| Compound | Symmetry | Method | Result |
|---|---|---|---|
| SnP2S7 | C2/c, monoclinic | r2SCAN+rVV10 | cell volume (40 atoms) 972.8 Å³ |
| GaNi2Ca2C | Immm, orthorhombic | r2SCAN | cell volume 213.6 Å³; number of atoms in the cell 12 |
| HfTi3C4 | Pm-3m | r2SCAN | unit cell volume (8 atoms) 86.32 Å³ |
| RuZr6TeSe | P-6, hexagonal | rMS-RPBEl | unit cell volume 186.7 Å³; number of atoms in the cell 9; volume per atom 20.74 Å³ |